| Crystal | Symmetry | Case | Method | Result |
|---|---|---|---|---|
| Mg7IrPt2 | P3m1 | - | r²SCAN | width of the photon-energy range with hyperbolic dispersion 0.00 eV; average interband ε₂ between 800 and 2500 nm 33 |
| RuLaF6 | Fm-3m | - | r²SCAN | closest Ru–F contact distance 1.99 Å; closest La–F contact distance 2.33 Å |
| NpNiAg2O6 | R-3 | - | r²SCAN+U | mean Bader atomic volume of silver 16.0 Å³; mean Bader atomic volume of nickel 8.3 Å³; mean Bader atomic volume of neptunium 12.8 Å³; mean Bader atomic volume of oxygen 11.4 Å³ |
| CoTbSi3 (101) surface | I4mm | NM calculation | r²SCAN | surface energy per unit area 1.54 J/m^2 |